Q: What does DFT (PBEsol) give for SrCa2Zn (space group No. 99)?
A: The product of resistivity and electron mean free path, averaged over directions is 19.03 10⁻¹⁶ Ω m², the ρλ perpendicular to the c-axis is 19.57 10⁻¹⁶ Ω m², the product of resistivity and electron mean free path along the c direction is 18.02 10⁻¹⁶ Ω m², the Poisson's ratio (Voigt–Reuss–Hill average) is 0.238, the isotropic aggregate VP is 3.768 km/s and the shear sound speed (polycrystalline) is 2.210 km/s.

Task: estimate the optPBE-vdW result for CaPtAu2 (space group No. 123).
Answer: product of resistivity and electron mean free path, averaged over directions 20.86 10⁻¹⁶ Ω m², ρλ perpendicular to the c-axis 18.66 10⁻¹⁶ Ω m², product of resistivity and electron mean free path along the c direction 27.28 10⁻¹⁶ Ω m², Poisson's ratio (Voigt–Reuss–Hill average) 0.360, isotropic aggregate VP 3.241 km/s and shear sound speed (polycrystalline) 1.515 km/s